Calculated properties

compound; symmetry; case; method; result
Sc3Co2Si3; Cmcm; (100) surface, ending in Sc3Co2Si3 over Sc3Co2Si3; DFT-r2SCAN; surface energy per unit area 2.1 J/m^2
orthorhombic RuAs2(101)/cubic ScAuSn(100) interface; -; -; r²SCAN+rVV10; "interfacial work of separation 2.05 J/m^2; smallest cross-interface atomic separation 2.53 Å; interfacial dipole 0.83 eV"
CrIr9W2; P4/mmm, no. 123; -; r²SCAN + SOC; "orbital contribution to the W magnetic moment with spins oriented along the c axis -0.029 μ_B; orbital contribution to the Cr magnetic moment with spins oriented along the c axis 0.100 μ_B; W orbital magnetic moment (spin quantization axis along a) -0.020 μ_B; Cr orbital magnetic moment (spin quantization axis along a) 0.062 μ_B"
Au4Mn; I4/m, no. 87; -; DFT-r2SCAN; "1D u_rms(Mn) at 298 K 0.096 Å; 1D u_rms(Au) at 298 K 0.094 Å"
Co2Mn0.25Zr0.75Sn; Fm-3m, no. 225; chemically disordered alloy; DFT-r2SCAN; ΔE_f -0.3 eV/atom
cubic titanium disulfide; -; (110) biaxial strain, ε_∥ = -2.25%, ε_⊥ = 0; PET-MAD-S 1.6+D3(BJ) (machine-learned potential); lowest optical phonon frequency at Γ (imaginary shown as negative) 115.3 cm-1
AlIrY; Pnma, no. 62; v_{Ir} (q = 0) center, Ir-rich regime; DFT-r2SCAN; "defect formation energy (no ionic relaxation) 2.81 eV; change in net magnetic moment 0.0 μ_B"
Na2Zn(SeO4)2·2H2O; P-1, no. 2; -; DFT-r2SCAN; "average phonon frequency of the Na atoms 159 cm-1; average phonon frequency of the Zn atoms 160 cm-1; average phonon frequency of the H atoms 1690 cm-1; average phonon frequency of the Se atoms 334 cm-1; average phonon frequency of the O atoms 441 cm-1"